DFT results

- Li3CeTe3 (space group R-3, no. 148): r2SCAN+rVV10 shifted to the HSE06 gap refractive index at 589 nm (across c) 2.30, refractive index at 589 nm (along c) 2.31
- CsCeTe4 (space group P4/nbm, no. 125): r2SCAN+rVV10 shifted to the HSE06 gap refractive index at 589 nm (across c) 3.30, refractive index at 589 nm (along c) 2.50
- AuSbAs (space group P213, no. 198), at 4 gigapascals: N12 (remark: doubtful) refractive index at 589 nm 3.692, extinction coefficient at 589 nm 4.281
- BaNbF7 (space group P21/m): r2SCAN shifted to the HSE06 gap refractive index at 589 nm (at 7° from a) 1.60, refractive index at 589 nm (along b) 1.60, refractive index at 589 nm (nearly perpendicular to the ab plane) 1.61